[r2SCAN+rVV10] tetragonal InO (indium monoxide) (space group I4/mmm, #139): magnetic moment = 0.00 μB/atom
[HSE06 + spin-orbit coupling] trigonal Ba3 S1 Te2 (space group P-3m1, #164), hole carriers: (PF/τ)_max (300 K) = 2.9 ×10¹⁰ W/(m K² s), (PF/τ)_max (600 K) = 11 ×10¹⁰ W/(m K² s), (PF/τ)_max (900 K) = 22 ×10¹⁰ W/(m K² s)
[HSE06] 3C-silicon carbide, migration of the Ag interstitial, singly positive (remark: this method missed its lab check): three-dimensional diffusion barrier = 1.14 eV
[r2SCAN+rVV10] GaPSe2S2 (space group C2): n(Ga 4s) per atom summed over filled states = 1.0, occupied Ga 4s band centre relative to the VBM = -7.50 eV, n(Ga 4p) per atom summed over filled states = 1.7, n(P 3p) per atom summed over filled states = 2.9, n(Se 4p) per atom summed over filled states = 4.3, occupied Se 4p band centre relative to the VBM = -2.30 eV
[r2SCAN+rVV10] triclinic C18H10N4O4Zn (space group P-1, #2), (01-1)-oriented surface, terminated by a half layer of C over H, from the bulk band edges: E_vac − E_VBM = 6.01 eV
[r²SCAN] Ta2Rh9Cu (space group P4/mmm): average Ta Bader charge = 1.62 e, average Rh Bader charge = -0.39 e, average Cu Bader charge = 0.24 e
[r2SCAN+rVV10] rhombohedral LaAlO3(01-12) on a tetragonal TiAl(001) substrate, which rearranged (remark: this method missed its lab check): film material's bulk static relative permittivity normal to the interface = 25.7, clamped-ion bulk permittivity of the film material in the film thickness direction = 4.44
[r²SCAN] orthorhombic Au3 Cu4 (space group Immm, #71): modulus of rigidity = 39.0 GPa, tensile modulus = 108 GPa, Poisson's coefficient ν = 0.39, crystal density = 14.2 g/cc, K = 158 GPa, universal elastic anisotropy index = 2.1
[r2SCAN+rVV10] non-crystalline Ge17Te63Se20 (at.%) (remark: a learned potential made the glass; this method failed its lab check; its conductivities tend to be low): AF thermal conductivity at 100 K = 0.116 W/mK, AF thermal conductivity at 150 K = 0.120 W/mK, AF thermal conductivity at 200 K = 0.121 W/mK, AF thermal conductivity at 250 K = 0.122 W/mK, AF thermal conductivity at 400 K = 0.122 W/mK, AF thermal conductivity at 500 K = 0.123 W/mK
[r2SCAN+rVV10] dry ice (carbon dioxide): lattice parameter along the a axis = 5.403 Å, crystal density = 1.854 g/cc, mean NN distance = 1.167 Å, shortest interatomic distance involving C = 1.167 Å [expt.: a = 5.62 Å, density = 1.565 g/cm³ (solid, 193 K)]
[r2SCAN+rVV10 with HSE06 band edges] C2/m TaSb2(10-1) on Pnma SrGd2O4(001) (remark: this method failed a lab check: a barrier's change between two metals on one substrate; 4f levels left out): n-type barrier height = 2.53 eV, p-type barrier height = 2.55 eV
[r2SCAN+U and HSE06] CsMoP2O7 (space group P21/c): static relative permittivity = 6.0
[r²SCAN] filled skutterudite PrRu4Sb12: electric field gradient (EFG) Vzz at praseodymium nuclei = 0.00 ×10²¹ V/m², electric field gradient (EFG) Vzz at ruthenium nuclei = 5.73 ×10²¹ V/m², η of the EFG at Ru = 0.00, magnitude of the Ru quadrupole coupling constant = 63.8 MHz, position of the highest-frequency peak in the ruthenium NQR spectrum = 19.1 MHz, electric field gradient (EFG) Vzz at antimony nuclei = -19.1 ×10²¹ V/m²
[PET-OMat-S (machine-learned potential)] tetragonal Mg2 Se4 Sn1 (space group I-42m, #121): bulk modulus = 23 GPa
[r2SCAN+rVV10 with HSE06 band edges] monolayer PtTeSe stacked on monolayer PtSe2: conduction band lineup (PtTeSe measured from PtSe2) = -0.333 eV
[r²SCAN] tetragonal Cu1 Ga5 S8 (space group P-42m, #111), at 600 K: size of cubic forces relative to harmonic forces in per cent for classical thermal motion = 25, percent 4-phonon contribution to τ⁻¹ of heat-carrying phonons = 17, off-diagonal contribution to lattice thermal conductivity in percent = 5
[r2SCAN+rVV10 with HSE06 band edges] K8At5Br3 (space group R-3m), At vacancy, site 9d at 0.5 0 0.5, in the growth that favours it most: ΔHf (EF = E_VBM + Eg/2) = -0.84 eV
[r²SCAN] Ca2MgCu4Si3 (space group P-4m2): E_form = -0.34 eV per atom
[r²SCAN] tetragonal In1 Mg1 Pt1 (space group I4mm, #107), (100)-oriented surface, 5.2 Å film: surface energy per unit area = 1.26 J/m^2
[r²SCAN] monoclinic As1 Cd2 Ge2 P3 (space group C2, #5) (remark: signs depend on the cell's orientation): e14 coefficient = -0.10 C/m2, e16 coefficient = 0.00 C/m2, e21 coefficient = -0.08 C/m2, e22 coefficient = 0.00 C/m2, e23 coefficient = 0.13 C/m2, e25 coefficient = 0.04 C/m2
[HSE06] hexagonal lanthanum oxide, migration of the Cl interstitial, singly negative (remark: In r2SCAN a form with the displaced host atom further from the guest, or the host further rearranged, lies up to 0.4 eV below the lowest compact form; this method missed its lab check): barrier height for (0 0 1) in-plane migration = 0.84 eV
[r2SCAN+rVV10] Ga2TeS2 (space group I41md): combined compliance S11 + S12 (0 K) = 13.4 1/TPa, compliance coefficient S13 (0 K) = -3.57 1/TPa, compliance coefficient S33 (0 K) = 18.5 1/TPa
[r²SCAN] tetragonal Ga5 Pd1 (space group I4/mcm, #140): ρλ along the worst axis = 29.0 ×10⁻¹⁶ Ω m²
[r2SCAN+rVV10] C10H12N2O4S (space group P-1): K/G = 2.21, longitudinal elastic wave velocity (vl) = 3.82 km s⁻¹, shear-wave speed cs = 2.03 km s⁻¹, Debye velocity = 2.27 km s⁻¹, Debye temperature TD = 321 K, minimum lattice contribution to the thermal conductivity = 0.99 W/mK
[r²SCAN] orthorhombic Ga3 Ir1 Sc4 (space group Pmm2, #25): modulus of rigidity = 42.5 GPa, tensile modulus = 110 GPa, Poisson's coefficient ν = 0.30, crystal density = 6.33 g/cc, K = 86.9 GPa, universal elastic anisotropy index = 2.7
[r²SCAN] Cs3Sr2PaO6 (space group C2/m): calculated direct gap Eg^dir = 3.29 eV, calculated electronic band gap Eg with SOC included = 3.01 eV
[r²SCAN] Ti4Au2Zn5 (space group P2/m): E_form = -0.26 eV per atom
[r²SCAN] orthorhombic B1 Ca1 Pd3 (space group Cmcm, #63): ρλ along the worst axis = 32.2 ×10⁻¹⁶ Ω m²
[PBEsol] trigonal K1 Na1 Rb1 Sb1 (space group P-3m1, #164): average volume per atom = 38.4 Å^3/atom
[HISS] monoclinic Cd1 Cu2 Se1 Si1 Te3 (space group Cm, #8), -3% uniaxial strain along [100], other dimensions held: calculated Eg (direct) = 1.782 eV, strain-induced change in total energy = 7.497 meV per atom, tension-positive uniaxial stress = -3.088 GPa
[r²SCAN] YAl3Ge3 (space group P63/mmc): average volume per atom = 21.8 Å^3/atom
[r²SCAN] hexagonal B2 In1 Ti2 (space group P-6m2, #187): crystal density = 5.98 g/cc, decomposition energy (negative if stable) = -24 meV per atom, crystal binding energy relative to isolated atoms = 5.63 eV per atom, D(EF) = 0.27 per eV per atom